Simulation summary

- potassium hexafluorovanadate(V) [P42/mcm, No. 132]: PBE+U unit cell volume 268.2 Å³, number of atoms in the cell 16
- Al3PAs2 [Imm2, No. 44]: PBEsol unit cell volume 264.7 Å³, number of formula units Z 2
- Sr2TeSe2 [I4/mmm, No. 139]: LDA unit cell volume (10 atoms) 288.9 Å³
- AlAg3S4 [Fmm2, No. 42]: PBEsol unit cell volume (Z = 4) 681.8 Å³
- ordered Cd3As1.5Sb0.5 [R-3m, No. 166]: PBEsol unit cell volume (hexagonal axes, 30 atoms) 787.9 Å³
- Zr7Zn [Fmm2]: PBEsol unit cell volume 679.4 Å³, number of formula units Z 4
- HgPbTe2 [P-4m2]: r2SCAN unit cell volume 166.3 Å³, number of formula units Z 1
- PbSnCl4 [P2/m, No. 10]: rev-vdW-DF2 unit cell volume 182.9 Å³, number of formula units Z 1
- AgZr [P4/mmm, No. 123]: r2SCAN unit cell volume (Z = 1) 39.21 Å³
- NaScSe2 [Fd-3m]: PBE unit cell volume (Z = 16) 1481 Å³
- Al5Ru3 [P-6m2, No. 187]: PET-OMat-S (machine-learned potential) unit cell volume (8 atoms) 118.0 Å³, volume per atom 14.76 Å³
- Ga2SSeTe [Cm, No. 8]: r2SCAN unit cell volume 266.7 Å³, number of formula units Z 2